Simulation summary

[DFT (r2SCAN)] monoclinic Sr2Ir(OH)8 in P2_1/c: lattice vibrational entropy at 50 K = 23 J/(mol K), lattice vibrational entropy at 100 K = 78 J/(mol K), lattice vibrational entropy at 200 K = 190 J/(mol K), lattice vibrational entropy at 298 K = 287 J/(mol K), lattice vibrational entropy at 600 K = 509 J/(mol K), lattice vibrational entropy at 1000 K = 701 J/(mol K)
[r²SCAN+U] Mn2Pd3O8 in C2/m: lattice vibrational entropy at 50 K = 13 J/(mol K), lattice vibrational entropy at 100 K = 52 J/(mol K), lattice vibrational entropy at 200 K = 146 J/(mol K), lattice vibrational entropy at 298 K = 231 J/(mol K), lattice vibrational entropy at 600 K = 425 J/(mol K), lattice vibrational entropy at 1000 K = 582 J/(mol K)
[r²SCAN+U] rhombohedral CoMnO3 in R-3: lattice vibrational entropy at 50 K = 2.5 J/(mol K), lattice vibrational entropy at 100 K = 13.5 J/(mol K), lattice vibrational entropy at 200 K = 46.0 J/(mol K), lattice vibrational entropy at 298 K = 77.5 J/(mol K), lattice vibrational entropy at 600 K = 151.0 J/(mol K), lattice vibrational entropy at 1000 K = 211.0 J/(mol K)
[r²SCAN+rVV10] beta-selenium dioxide (SeO2) in Pmc2_1: lattice vibrational entropy at 50 K = 7.8 J/(mol K), lattice vibrational entropy at 100 K = 21.6 J/(mol K), lattice vibrational entropy at 200 K = 47.7 J/(mol K), lattice vibrational entropy at 298 K = 68.1 J/(mol K), lattice vibrational entropy at 600 K = 112.5 J/(mol K), lattice vibrational entropy at 1000 K = 148.5 J/(mol K); vs measured: SeO2 (P42/mbc): standard entropy = 66.72 J/(mol K) (298 K)